Q: What does r2SCAN give for La<sub>2</sub>MgFe<sub>2</sub> (Cmmm, No. 65)?
A: The bulk elastic modulus is 41 GPa.

Task: estimate the r2SCAN result for orthorhombic KSCN.
Answer: average K Bader charge 0.86 e, average C Bader charge 0.51 e, average N Bader charge -1.46 e and average S Bader charge 0.09 e

Task: estimate the r²SCAN+rVV10 result for C11H9NO4 (P21).
Answer: bulk elastic modulus 14 GPa

Q: What does r2SCAN give for MgTi2Ir2CuGa2 (P-4m2)?
A: The ΔH<sub>f</sub> is -0.58 eV/atom.